Simulation summary

K2NiF4-type Ca2SiO4 [I4/mmm] by HSE06 => calculated lowest direct bandgap 6.95 eV, volumetric mass density 3.87 g/cm³, formation energy with respect to competing phases 182 meV atom⁻¹ [expt.: Ca2SiO4 (β, larnite, P21/c): density 3.338 g/cm³ (X-ray density)]
hexagonal CsYI$_3$ [P6$_3$/mmc] by HSE06 => calculated lowest direct bandgap 0.39 eV
tetragonal Ag$_2$MgGeTe$_4$ [I$\bar{4}$] by HSE06 => calculated lowest direct bandgap 1.12 eV
Sr3MoO6 [P-1] by HSE06 => calculated lowest direct bandgap 3.46 eV